DFT results

We ran r2SCAN on MgZn2Zr (P4/mmm, tetragonal) and found that its mean Mg Bader volume is 6.4 Å^3, its mean Zr Bader volume is 17.1 Å^3 and its mean Zn Bader volume is 23.9 Å^3.
When Sr2Pd6Bi (C2/m) is calculated with r2SCAN, the mean Sr Bader volume is 18.1 Å^3, the mean Pd Bader volume is 21.1 Å^3 and the mean Bi Bader volume is 24.1 Å^3.
We ran r2SCAN on P4ScY3 (P2/c, monoclinic) and found that its mean Y Bader volume is 14.8 Å^3, its mean Sc Bader volume is 11.2 Å^3 and its mean P Bader volume is 30.0 Å^3.
When NbSiZr (P4/nmm, tetragonal) is calculated with r2SCAN, the mean Zr Bader volume is 15.9 Å^3, the mean Nb Bader volume is 16.1 Å^3 and the mean Si Bader volume is 22.5 Å^3.
When C12H14BrCuN2 (P-1) is calculated with r2SCAN+rVV10, the mean N Bader volume is 12.2 Å^3, the mean H Bader volume is 6.3 Å^3, the mean Cu Bader volume is 15.9 Å^3, the mean C Bader volume is 10.3 Å^3 and the mean Br Bader volume is 38.9 Å^3.
When InSb2Ti8 (C2/m, monoclinic) is calculated with r2SCAN, the mean Ti Bader volume is 14.9 Å^3, the mean In Bader volume is 26.9 Å^3 and the mean Sb Bader volume is 29.4 Å^3.
When AuCu6Zn5 (Immm, orthorhombic) is calculated with r2SCAN, the mean Cu Bader volume is 12.4 Å^3, the mean Au Bader volume is 18.9 Å^3 and the mean Zn Bader volume is 12.1 Å^3.
We ran r2SCAN+rVV10 on AgBa6P2 (P-31m, trigonal) and found that its mean Ba Bader volume is 42.8 Å^3, its mean Ag Bader volume is 67.3 Å^3 and its mean P Bader volume is 45.0 Å^3.
When Cu5S2Te2 (C2/m, monoclinic) is calculated with r2SCAN, the mean Cu Bader volume is 14.3 Å^3, the mean Te Bader volume is 30.9 Å^3 and the mean S Bader volume is 21.2 Å^3.
When FMoNb15O40 (C2, monoclinic) is calculated with r2SCAN, the mean Nb Bader volume is 9.3 Å^3, the mean Mo Bader volume is 10.4 Å^3, the mean O Bader volume is 15.2 Å^3 and the mean F Bader volume is 13.2 Å^3.
We ran r2SCAN on BaZrO3 (I4/mcm) and found that its mean Ba Bader volume is 22.6 Å^3, its mean Zr Bader volume is 9.9 Å^3 and its mean O Bader volume is 14.0 Å^3.
When CuMnO10Te4 (P4_2/nbc, tetragonal) is calculated with r2SCAN+U, the mean Cu Bader volume is 9.7 Å^3, the mean Mn Bader volume is 9.7 Å^3, the mean Te Bader volume is 21.1 Å^3 and the mean O Bader volume is 13.9 Å^3.
When Ba4Ir3O12Y (C2/m, monoclinic) is calculated with r2SCAN, the mean Ba Bader volume is 23.0 Å^3, the mean Y Bader volume is 11.6 Å^3, the mean Ir Bader volume is 11.4 Å^3 and the mean O Bader volume is 12.9 Å^3.
We ran r2SCAN+U on Ba2Sm2Fe4O11 (Cmmm) and found that its mean Ba Bader volume is 21.3 Å^3, its mean Sm Bader volume is 14.9 Å^3, its mean Fe Bader volume is 7.9 Å^3 and its mean O Bader volume is 12.4 Å^3.
We ran r2SCAN on Ho5S7 (C2/m, monoclinic) and found that its mean Ho Bader volume is 15.4 Å^3 and its mean S Bader volume is 27.4 Å^3.
We ran r2SCAN on RhPd2PtSn2 (Pmc21) and found that its mean Rh Bader volume is 16.8 Å^3, its mean Pd Bader volume is 16.8 Å^3, its mean Pt Bader volume is 19.3 Å^3 and its mean Sn Bader volume is 15.1 Å^3.
When Au4GaMgZn2 (R-3m, rhombohedral) is calculated with r2SCAN, the mean Mg Bader volume is 5.4 Å^3, the mean Au Bader volume is 22.1 Å^3, the mean Zn Bader volume is 12.1 Å^3 and the mean Ga Bader volume is 12.6 Å^3.
When As2CeO8Rb3 (P-3m1, trigonal) is calculated with r2SCAN+U, the mean Rb Bader volume is 25.8 Å^3, the mean Ce Bader volume is 17.9 Å^3, the mean As Bader volume is 7.9 Å^3 and the mean O Bader volume is 17.8 Å^3.
When Au2La2Sr (P4/mbm, tetragonal) is calculated with r2SCAN, the mean Sr Bader volume is 25.7 Å^3, the mean La Bader volume is 26.6 Å^3 and the mean Au Bader volume is 36.0 Å^3.
When Ag2GeS2Se2Sr (C2, monoclinic) is calculated with r2SCAN, the mean Ag Bader volume is 21.5 Å^3, the mean Sr Bader volume is 20.2 Å^3, the mean Ge Bader volume is 13.6 Å^3, the mean Se Bader volume is 30.7 Å^3 and the mean S Bader volume is 27.6 Å^3.
When CMo3Ni3 (Fd-3m, cubic) is calculated with r2SCAN, the mean Mo Bader volume is 13.2 Å^3, the mean Ni Bader volume is 11.2 Å^3 and the mean C Bader volume is 9.7 Å^3.
When Br6K2LiTi (P2_1/c, monoclinic) is calculated with r2SCAN+U+rVV10, the mean K Bader volume is 21.2 Å^3, the mean Li Bader volume is 4.0 Å^3, the mean Ti Bader volume is 10.4 Å^3 and the mean Br Bader volume is 37.3 Å^3.
When YZnSn2 (P4/nmm) is calculated with r2SCAN, the mean Y Bader volume is 16.8 Å^3, the mean Zn Bader volume is 17.8 Å^3 and the mean Sn Bader volume is 29.2 Å^3.
When InLiPd2 (I4/mmm, tetragonal) is calculated with r2SCAN, the mean Li Bader volume is 3.2 Å^3, the mean Pd Bader volume is 20.8 Å^3 and the mean In Bader volume is 17.1 Å^3.